| Crystal | Space group | lab value | Functional | Result |
|---|---|---|---|---|
| Sr2Mn2RhSb4 | P4mm, tetragonal | - | r²SCAN | density 6.25 g/cm³; cohesive energy 3.58 eV/atom; states at Fermi level 0.21 per eV per atom |
| ZnMn2O3 | Cc, monoclinic | - | r²SCAN | density 4.92 g/cm³; cohesive energy 4.54 eV/atom |
| SOF2 | P2_1, monoclinic | - | r2SCAN+D4 | density 2.30 g/cm³; energy above competing phases -33 meV/atom |
| PbSn(BO3)2 | R-3, rhombohedral | - | r²SCAN | density 6.08 g/cm³; energy above competing phases -2 meV/atom; cohesive energy 5.70 eV/atom |
| ZnAl3ZrN5 | R3m, rhombohedral | - | r²SCAN | density 4.58 g/cm³; energy above competing phases 25 meV/atom; cohesive energy 5.59 eV/atom |
| BaMnIrO6 | P312, trigonal | - | r²SCAN | density 6.15 g/cm³; energy above competing phases -19 meV/atom; cohesive energy 5.06 eV/atom |
| BaSiN2 | I-42d, tetragonal | - | r²SCAN | density 5.56 g/cm³; energy above competing phases 111 meV/atom; cohesive energy 5.33 eV/atom |
| CI4 | I-42m | CI4 (phase not stated): density = 4.34 g/cm³ | r2SCAN+D4 | density 4.55 g/cm³; energy above competing phases 549 meV/atom |